In6As5N (P31m, trigonal), biaxially strained by +0.5% in the (10-10) plane
functional: DFT (PBEsol)
volume: 25.7 Å³/atom

Y2GaSiI2 (P3m1)
functional: r²SCAN+rVV10
formation energy: -1.19 eV/atom